Crystal & Theory & Remark & Result \\
\hline
a-Ta-N (29 at.% N, balance Ta) & r²SCAN & a learned potential made the glass; some cells are partly ordered; this method failed its lab check & total thermal conductivity (100 K) 1.54 W/(m K); total thermal conductivity (150 K) 2.16 W/(m K); total thermal conductivity (200 K) 2.77 W/(m K); total thermal conductivity (250 K) 3.37 W/(m K); total thermal conductivity (400 K) 5.21 W/(m K); total thermal conductivity (500 K) 6.45 W/(m K) \\
amorphous Zr50N40W10 & r²SCAN & a learned potential made the glass; some cells are partly ordered; this method failed its lab check & total thermal conductivity (600 K) 5.74 W/(m K) \\